Calculated properties

| crystal | space group | method | remark | result |
|---|---|---|---|---|
| MgMn | Pm-3m, No. 221 | AM05 | not the ground state | unit-cell volume 32.64 Å³; number of atoms in the cell 2 |
| PtMn | P4/mmm, No. 123 | r2SCAN meta-GGA | - | cell volume V (2 atoms) 29.54 Å³ |
| GeO2 | I-4m2, No. 119 | DFT (PBEsol) | - | unit cell volume (24 atoms) 411.3 Å³ |
| CsSnI3 | Pnma, No. 62 | DFT (PBEsol) | it relaxed far from the starting structure | conventional cell volume 899.8 Å³; number of atoms in the cell 20 |